DFT (r2SCAN) run on orthorhombic Pd2AuIn2 in Cmc2_1 finished: nearest-neighbour bond length d(Pd–In) = 2.75 Å, nearest-neighbour bond length d(Au–In) = 2.78 Å
DFT (r2SCAN) run on SrPdGa4 in Pmma finished: nearest-neighbour bond length d(Pd–Ga) = 2.40 Å, nearest-neighbour bond length d(Sr–Pd) = 3.16 Å
r2SCAN+rVV10 run on triclinic C15H8O7S in P-1 finished: nearest-neighbour bond length d(C–H) = 1.08 Å, nearest-neighbour bond length d(C–O) = 1.23 Å, smallest carbon–carbon separation d_min = 1.34 Å, nearest-neighbour bond length d(O–S) = 1.42 Å
DFT (r2SCAN) run on hexagonal YFe3Ge2 in P6_3/mmc finished: nearest-neighbour bond length d(Fe–Ge) = 2.41 Å, smallest iron–iron separation d_min = 2.50 Å, nearest-neighbour bond length d(Y–Ge) = 2.98 Å